DFT results

At the PBEsol level, CoRuGeSi in P4mm shows a cell volume V (4 atoms) of 50.91 Å³ and a volume per atom of 12.73 Å³.
According to PET-OMat-S (machine-learned potential), As2 Sc1 Sm1 in R-3m has a cell volume V (hexagonal axes, Z = 3) of 282.2 Å³.
According to PBE, Ag1 Zr2 in I4/mmm has a cell volume V of 128.9 Å³ and a number of formula units Z of 2.
According to r2SCAN, B7 Ta6 W1 in C2/m has a cell volume V of 333.0 Å³ and a number of formula units Z of 2.
According to PBEsol, As2 Ba1 Mg2 in I4/mmm has a cell volume V (10 atoms) of 250.6 Å³.
According to PBE, As1 Cl1 Cu1 Ga1 in Cc has a cell volume V (16 atoms) of 389.8 Å³ and a volume per atom of 24.36 Å³.
According to PBEsol, Fe2 Ni1 Pd3 in C2/m has a cell volume V of 157.1 Å³ and a number of atoms in the cell of 12.
At the PET-OMat-S+D3(BJ) (machine-learned potential) level, K2ZrH6 in P-62m shows a cell volume V of 112.5 Å³ and a number of atoms in the cell of 9.
At the r2SCAN+rVV10 level, KB(OH)4 in I41/a shows a cell volume V (40 atoms) of 362.0 Å³ and a volume per atom of 9.050 Å³.
According to r2SCAN, Cu1 Nb6 Ni1 in Pm-3 has a cell volume V (8 atoms) of 131.5 Å³.
According to r2SCAN+rVV10, Ge1 Pd1 S3 in Cmc2<sub>1</sub> has a cell volume V (Z = 4) of 429.2 Å³.
According to r2SCAN, As2 Ca1 O6 Pb2 in C2/m has a cell volume V (Z = 2) of 357.9 Å³ and a volume per atom of 16.27 Å³.